- NbSe2 (No. 194): vdW-DF-cx unit cell volume 125.6 Å³, number of formula units Z 2, volume per atom 20.93 Å³
- Ag2ZnSnS4 (I-42m): r2SCAN+D3(BJ)-ATM unit cell volume (Z = 2) 362.0 Å³
- LaIr3Pt2 (No. 191): r2SCAN unit cell volume (Z = 1) 108.7 Å³
- La8Ni4Br7 (No. 12): r2SCAN unit cell volume (Z = 2) 1054 Å³, volume per atom 27.75 Å³